Computed values

PBEsol run on Mg6MnAs2 in P-62m, +1.5% uniaxial strain along [0001] finished: net magnetic moment = 0.40 μB/atom
r²SCAN+U run on Hf7Ti2O9 in P-62m (remark: the magnetic order is undecided) finished: net magnetic moment = 0.00 μB/atom
r2SCAN run on Sr2RuNbO6 in P21/c finished: net magnetic moment = 0.10 μB/atom
HSE06 run on Co2PtNi4 in Imm2 finished: net magnetic moment = 1.09 μB/atom
r2SCAN run on Ce4NpS10 in I4/m finished: net magnetic moment = 0.00 μB/atom
vdW-DF-cx run on NaFeF6 in R-3 finished: net magnetic moment = 0.38 μB/atom
r²SCAN+rVV10 run on Cs2PaU2S6 in C2/m finished: net magnetic moment = 0.64 μB/atom
r2SCAN run on YFeCuSi2 in I-4m2 finished: net magnetic moment = 0.00 μB/atom